DFT results

CuPuCl6 (copper plutonium chloride) [C2/m] was studied in r2SCAN+rVV10, where its heat of formation equals -1.60 eV atom⁻¹.
ScCr2Al4 [I4/mmm] was studied in DFT-r2SCAN, where its heat of formation equals -0.29 eV atom⁻¹.